formula	symmetry	system	theory	polar optical phonon scattering rate of electrons in the pure crystal at 900 K [per ps]	Seebeck coefficient calculated with AMSET at 900 K and an electron concentration of 10¹⁹ cm⁻³ [μV/K]
LuCuTe2	#156	temperature: 900, bands: hse06, carriers: electrons, doping: 19	AMSET without the carriers' screening of phonons (r2SCAN's bands fitted to HSE06's, with spin-orbit coupling)	190.2	-542